Task: estimate the r2SCAN meta-GGA result for MgInGa (space group Amm2).
Answer: states at the Fermi level 0.37 per eV per atom

Q: What does r2SCAN meta-GGA give for Pd2Pt3Ga8 (space group Cmmm)?
A: The states at the Fermi level is 0.36 per eV per atom.

Q: What does r2SCAN meta-GGA give for Ca3Cu2Al2 (space group Pbcm)?
A: The states at the Fermi level is 0.49 per eV per atom.

Q: What does r2SCAN meta-GGA give for ScZr5N4 (space group C2/m)?
A: The states at the Fermi level is 0.39 per eV per atom.

Q: What does r2SCAN meta-GGA give for La3ScMg4 (space group P4/mmm)?
A: The states at the Fermi level is 0.84 per eV per atom.

Q: What does r2SCAN meta-GGA give for Ge11Si18As3 (space group P1)?
A: The states at the Fermi level is 0.22 per eV per atom.

Task: estimate the r2SCAN+rVV10 result for Ca2SnAs2 (space group P4/mbm).
Answer: states at the Fermi level 0.60 per eV per atom

Task: estimate the r2SCAN meta-GGA result for LaPtP (space group P63/mmc).
Answer: states at the Fermi level 0.28 per eV per atom

Task: estimate the r2SCAN meta-GGA result for YScFe4 (space group F-43m).
Answer: states at the Fermi level 1.05 per eV per atom

Task: estimate the r2SCAN meta-GGA result for MgRh4B4 (space group P42/nmc).
Answer: states at the Fermi level 0.25 per eV per atom

Task: estimate the r2SCAN+rVV10 result for La6Sb3P2Te (space group C2/m).
Answer: states at the Fermi level 0.22 per eV per atom

Task: estimate the r2SCAN meta-GGA result for Sc6NiGa5 (space group Cmmm).
Answer: states at the Fermi level 0.48 per eV per atom

Q: What does r2SCAN meta-GGA give for UCoSiC (space group P4/nmm)?
A: The states at the Fermi level is 0.12 per eV per atom.

Task: estimate the r2SCAN meta-GGA result for Pd3Ag13 (space group Amm2).
Answer: states at the Fermi level 0.27 per eV per atom

Task: estimate the r2SCAN meta-GGA result for Mg4Ir7Sb6 (space group Im-3m).
Answer: states at the Fermi level 0.22 per eV per atom

Q: What does r2SCAN meta-GGA give for La2Mg4CoPd (space group Amm2)?
A: The states at the Fermi level is 0.51 per eV per atom.

Task: estimate the r2SCAN meta-GGA result for PdPtSi2 (space group P21/m).
Answer: states at the Fermi level 0.24 per eV per atom

Task: estimate the r2SCAN meta-GGA result for Ta4W (space group I4/m).
Answer: states at the Fermi level 1.01 per eV per atom

Q: What does r2SCAN+rVV10 give for Pd2SbTe2 (space group P63/mmc)?
A: The states at the Fermi level is 0.42 per eV per atom.

Task: estimate the r2SCAN meta-GGA result for LiYbSb (space group Pnma).
Answer: states at the Fermi level 0.26 per eV per atom

Q: What does r2SCAN meta-GGA give for Sc6Ge2SiTe3 (space group C2/m)?
A: The states at the Fermi level is 0.14 per eV per atom.

Task: estimate the r2SCAN meta-GGA result for SrCuGaAl (space group R3m).
Answer: states at the Fermi level 0.38 per eV per atom

Task: estimate the r2SCAN meta-GGA result for Ag2ZnAl (space group Imm2).
Answer: states at the Fermi level 0.18 per eV per atom

Task: estimate the r2SCAN meta-GGA result for Y2Ag5Zn12 (space group R-3m).
Answer: states at the Fermi level 0.35 per eV per atom

Task: estimate the r2SCAN meta-GGA result for Rh2ZrGa (space group I4/mmm).
Answer: states at the Fermi level 0.26 per eV per atom

Task: estimate the r2SCAN meta-GGA result for La2YGa2 (space group C2/m).
Answer: states at the Fermi level 0.65 per eV per atom

Task: estimate the r2SCAN meta-GGA result for Ca3Pt8Ga (space group R3m).
Answer: states at the Fermi level 0.43 per eV per atom

Q: What does r2SCAN meta-GGA give for Mn2N (space group P42/mnm)?
A: The states at the Fermi level is 0.29 per eV per atom.

Task: estimate the r2SCAN meta-GGA result for Sr4Rh3C5 (space group C2/m).
Answer: states at the Fermi level 0.26 per eV per atom

Task: estimate the r2SCAN meta-GGA result for PdAg2Bi (space group F-43m).
Answer: states at the Fermi level 0.26 per eV per atom

Q: What does r2SCAN+U+rVV10 give for Ag2NiBr6 (space group P21/c)?
A: The states at the Fermi level is 0.38 per eV per atom.

Task: estimate the r2SCAN meta-GGA result for Ag3CrO6 (space group Cmc21).
Answer: states at the Fermi level 0.24 per eV per atom